DFT results

Crystal & Theory & Result \\
\hline
tokyoite (Ba$_2$MnV$_2$O$_8$(OH)) & r2SCAN+U & mean-field transition temperature T$_{MF}$ 96 K; Curie–Weiss temperature 96 K; energy span of the magnon dispersion 25 meV \\
P3$_2$21 SiO$_2$(10$\bar{1}$0) deposited on R$\bar{3}$m MgB$_9$N(0001) & r2SCAN+rVV10 & shortest distance across the interface 1.43 Å \\